Computed values

At the GGA-PBEsol level, In3GaN3As (space group P3m1) shows a unit cell volume (8 atoms) of 135.8 Å³ and a volume per atom of 16.97 Å³. According to MACE-MPA-0 (machine-learned potential), Ir3PbB (space group R-3m) has a unit cell volume (hexagonal axes) of 453.5 Å³ and a number of formula units Z of 6. According to DFT-LDA, 1T-ZrS2 has a unit cell volume of 62.74 Å³ and a number of formula units Z of 1. According to r2SCAN+rVV10, YGaI (space group P-3m1) has a unit cell volume of 172.2 Å³ and a number of atoms in the cell of 6. According to HSE06 hybrid DFT, BaRh3Ge2 (space group P6/mmm) has a unit cell volume of 108.5 Å³, a number of atoms in the cell of 6 and a volume per atom of 18.09 Å³. At the r2SCAN meta-GGA level, CuZnO(AsO4) (space group Pnnm) shows a unit cell volume of 425.6 Å³ and a number of formula units Z of 4. According to HSE06+D3(BJ), MgAu2F8 (space group C2/m) has a unit cell volume (Z = 2) of 307.4 Å³. At the r2SCAN meta-GGA level, Sc5InN6 (space group P2/m) shows a unit cell volume of 139.1 Å³ and a number of formula units Z of 1. According to HSE06 hybrid DFT, Ca3PbV12O32 (space group C2/m) has a unit cell volume (Z = 2) of 1312 Å³. At the TPSS level, TiRuPtAl (space group P4mm) shows a unit cell volume of 57.94 Å³ and a number of formula units Z of 1. At the r2SCAN meta-GGA level, Fe3Rh3Pd2 (space group Immm) shows a unit cell volume of 222.4 Å³ and a number of formula units Z of 2. According to MACE-MPA-0 (machine-learned potential), FePTe (space group P21/c) has a unit cell volume of 193.7 Å³, a number of formula units Z of 4 and a volume per atom of 16.14 Å³. At the r2SCAN meta-GGA level, BaRhGa2 (space group Pmmn) shows a unit cell volume (Z = 2) of 189.2 Å³. According to OFR2, HfZrGe2As2 (space group P4mm) has a unit cell volume of 110.1 Å³ and a number of atoms in the cell of 6. At the r2SCAN meta-GGA level, HgGa2O4 (space group Fd-3m) shows a unit cell volume of 659.1 Å³ and a number of atoms in the cell of 56. At the GGA-PBEsol level, In2GaAlTe4 (space group C2) shows a unit cell volume (16 atoms) of 508.0 Å³. According to r2SCAN meta-GGA, Sc2ZrZn3 (space group P-3m1) has a unit cell volume (6 atoms) of 110.6 Å³. At the PET-OMat-S (machine-learned potential) level, PbMgS2 (space group P3m1) shows a unit cell volume (4 atoms) of 115.6 Å³. According to HSE06 hybrid DFT, SrMgAg2In2 (space group P-3m1) has a unit cell volume of 151.5 Å³ and a number of atoms in the cell of 6. At the GGA-PBEsol level, HfTa2TiO8 (space group P2/m) (remark: doubtful) shows a unit cell volume of 139.6 Å³ and a number of formula units Z of 1. According to SevenNet-l3i5 (machine-learned potential), Mg2Zn2Si4P5N3 (space group P1) has a unit cell volume (16 atoms) of 260.1 Å³. At the r2SCAN meta-GGA level, RbRh2HgSn5 (space group I4/mcm) shows a unit cell volume (Z = 4) of 936.4 Å³. At the r2SCAN+rVV10 level, Sn4C3Ge (space group R3m) shows a unit cell volume (hexagonal axes) of 449.2 Å³ and a number of formula units Z of 3. At the r2SCAN+SOC level, LaZn2SbAs (space group P4/nmm) shows a unit cell volume of 227.5 Å³, a number of atoms in the cell of 10 and a volume per atom of 22.75 Å³.